First-principles data

| Formula | Space group | Case | Theory | Result |
|---|---|---|---|---|
| Sc8PtCu2 | C2/m | - | r²SCAN | formation energy relative to the convex hull 16 meV/atom; cohesive energy 4.54 eV per atom; total DOS at the Fermi energy 0.50 per eV per atom; bare electronic specific heat coefficient γ 13.1 mJ/(mol K²); crystallographic density D_x 5.03 g cm⁻³; formation energy with SOC -0.381 eV per atom |
| Ni2AuIn | P4/mmm | - | PBEsol+DMFT | electronic specific heat coefficient C_el/T 3.444 mJ/(mol K²) |
| BaPd3S4 | Pm-3n | - | r²SCAN | formation energy relative to the convex hull 119 meV/atom; cohesive energy 4.11 eV per atom; total DOS at the Fermi energy 0.13 per eV per atom; bare electronic specific heat coefficient γ 2.56 mJ/(mol K²); crystallographic density D_x 6.02 g cm⁻³ |
| SrTa4O11 | P6322 | - | r²SCAN | vibrational contribution to the entropy at 50 K 24 J/(mol K); vibrational contribution to the entropy at 100 K 82 J/(mol K); vibrational contribution to the entropy at 200 K 206 J/(mol K); vibrational contribution to the entropy at 298 K 314 J/(mol K); vibrational contribution to the entropy at 600 K 550 J/(mol K); vibrational contribution to the entropy at 1000 K 744 J/(mol K) |
| HfCd | P4/nmm | - | PET-OMAD-S (machine-learned potential) | frequency of the lowest Γ-point optical mode (negative values denote imaginary frequencies) 74.30 cm-1; average linear thermal expansion coefficient at 300 K 16.61 ppm/K; Grüneisen parameter at 300 K 2.103; isobaric heat capacity C_p at T = 300 K 50.34 J/(mol K); entropy at 298.15 K 87.56 J/(mol K) |
| V12FeGe3 | Pmmm | - | r²SCAN | formation energy relative to the convex hull 7 meV/atom; cohesive energy 4.83 eV per atom; total DOS at the Fermi energy 0.99 per eV per atom; bare electronic specific heat coefficient γ 37.3 mJ/(mol K²); crystallographic density D_x 7.03 g cm⁻³ |
| V2FeCo3 | C2 | (001) biaxial strain, ε = +3% | PBEsol+DMFT | electronic specific heat coefficient C_el/T 62.16 mJ/(mol K²) |
| CrCo5Ir6 | Immm | - | r²SCAN | formation energy relative to the convex hull 103 meV/atom; cohesive energy 5.81 eV per atom; total DOS at the Fermi energy 1.04 per eV per atom; bare electronic specific heat coefficient γ 29.5 mJ/(mol K²); crystallographic density D_x 16.09 g cm⁻³; formation energy with SOC 0.006 eV per atom |